## tetragonal NOU in P4/nmm, no. 129
DFT-r2SCAN results
unit cell volume (6 atoms): 76.14 Å³

## tetragonal Cd3Ti4 in I4/mmm, no. 139
DFT-PBEsol results
unit cell volume: 248.8 Å³
number of atoms in the cell: 14
volume per atom: 17.77 Å³

## Li2PdCd in Fm-3m
DFT (LDA) results
unit cell volume (16 atoms): 222.2 Å³

## ferrite (iron)
DFT-r2SCAN results
unit cell volume (2 atoms): 23.54 Å³

## tetragonal MnSbTi in P4/nmm, no. 129
DFT (LDA) results
conventional cell volume (6 atoms): 97.61 Å³

## triclinic BaGa2PbS6 in P1, no. 1
DFT-r2SCAN results
volume of the unit cell: 254.1 Å³
number of formula units Z: 1

## Rb2NaInI4 in P2/m
PET-MAD-S 1.6 (machine-learned potential) results
cell volume: 347.4 Å³
number of formula units Z: 1
volume per atom: 43.43 Å³

## orthorhombic Ag2CsF3 in Immm, no. 71
DFT-PBEsol results
unit cell volume (Z = 2): 223.3 Å³
volume per atom: 18.61 Å³